First-principles data

| Compound | Symmetry | System | Functional | Remark | Result |
|---|---|---|---|---|---|
| AlB4N3P2 | R3m | -2% biaxial strain in the (0001) plane | PBEsol | - | volume 8.8 Å³ per atom |
| amorphous Hf0.49Al0.29Zr0.22O1.515N0.226 | - | - | r2SCAN+rVV10 | a learned potential made the glass | density 7.226 g/cm³; Young's modulus 152.010 GPa; mean coordination of the cations 5.789; mean bond length 2.054 Å; formation energy -3.287 eV/atom |
| Cs3BiTe3 | Pnma | - | r2SCAN+rVV10 | - | shear modulus 4 GPa; Young's modulus 11 GPa |
| I4/mmm Pt2Si(101) on Fm-3m Ir(111) | - | - | r2SCAN+rVV10 | - | work of separation 3.21 J/m²; shortest distance across 2.53 Å; contact potential -0.54 eV |